Formula	Space group	Theory	Remark	Result
InB4P2As3	No. 44	GFN1-xTB (tight binding)	doubtful: it relaxed to a cell whose proportions differ from the given one's by over 8%	unit-cell volume (Z = 2) 284.5 Å³
PdFeN2	No. 122	GGA-PBEsol	-	unit cell volume 172.5 Å³; number of atoms in the cell 16
Ti4TaV3N4	I4mm	SevenNet-0 (machine-learned potential)	-	volume of the conventional unit cell 278.4 Å³; number of formula units Z 2
strontium orthogermanate	No. 11	GGA-PBEsol	-	cell volume V (Z = 2) 217.4 Å³
Ba2TiO4	C2/m	r²SCAN	-	unit cell volume (Z = 4) 495.3 Å³
Co2CaSi2	No. 139	GGA-PBE	-	unit-cell volume 150.3 Å³; number of atoms in the cell 10; volume per atom 15.03 Å³
GdBrCl2	No. 63	r2SCAN+rVV10	-	cell volume V (16 atoms) 405.8 Å³
Pd4PtNb	No. 65	optB88-vdW	-	conventional cell volume (12 atoms) 187.9 Å³; volume per atom 15.66 Å³